Crystal, Symmetry, measured, Functional, Remark, Result
Pm-3m SrTl(110) on P4/nmm BiOBr(001), -, -, r2SCAN+rVV10, -, shortest interatomic distance across the interface 3.22 Å
amorphous Sn0.6Zn0.27In0.13O1.66, -, -, r2SCAN with HSE06's shift, a learned potential made the glass, calculated Tauc optical gap 2.122 eV; index of refraction (n) for 633 nm light 2.081
V2O3F, Cmcm, "V2O3F (rutile, P42/mnm): Curie-Weiss temperature = -70 K", r2SCAN+U, -, Curie–Weiss temperature -31 K
rhombohedral GeSb2Se4, R-3m, -, HSE06 with spin–orbit coupling, -, undoped a-axis Seebeck coefficient at 300 K -83 μV K⁻¹; undoped a-axis Seebeck coefficient at 600 K -33 μV K⁻¹; undoped a-axis Seebeck coefficient at 900 K -17 μV K⁻¹; intrinsic Seebeck coefficient along the c axis at 300 K 118 μV K⁻¹; intrinsic Seebeck coefficient along the c axis at 600 K 153 μV K⁻¹; intrinsic Seebeck coefficient along the c axis at 900 K 200 μV K⁻¹